r2SCAN with independent particles and HSE06's gap, at long wavelengths gives monoclinic KYGeS4 (P21, monoclinic) a long-wave birefringence by independent particles of 0.106 and a long-wave refractive index by independent particles of 2.17.
r²SCAN predicts that an isolated Mn solute atom in alpha-zirconium (P63/mmc, hexagonal) (remark: it replaces Zr) has a heat of solution from its element of 0.21 eV, a heat of solution at saturation of 0.47 eV, a change of volume of -7.9 Å³ per solute atom and a solute moment of 4.2 μB.
EV93 gives monoclinic K2CaPbO4 (P2/m, monoclinic) a hole mass (harmonic mean over directions) of 1.790 m_e.
r²SCAN predicts that the (101) face of tetragonal hafnium germanate (HfGeO4) (I41/a, tetragonal) (O-terminated, with Ge beneath) has an outer atoms move out from slab middle (O) of 0.05 Å.
r2SCAN+U predicts that monoclinic SrNi2O4 (P21/m, monoclinic) has a mean on site force constant (Sr) of 127 N/m, a mean on site force constant (Ni) of 388 N/m and a mean on site force constant (O) of 199 N/m.
r²SCAN predicts that monoclinic LaRhZn (C2/m, monoclinic) has a volume of 21.1 Å³/atom.
GGA-PBEsol gives the Cu_Co defect in orthorhombic YCo2AlC (Cmcm, orthorhombic) (1 in 12) a substitution energy of 0.73 eV.
r²SCAN predicts that the 155Gd Mössbauer parameters of monoclinic Gd3ReO8 (P21/c, monoclinic) has a mean isomer shift against a source in SmPd3 of 0.56 mm/s.